DFT results

[r2SCAN meta-GGA] Zr2C (P-3m1), Ti substituting for Zr, 12.5% Ti: a = 3.299 Å, c-axis length = 5.405 Å, average bond length at the dopant site (3 nearest neighbors) = 2.165 Å, change in cell volume per atom = -2.817 %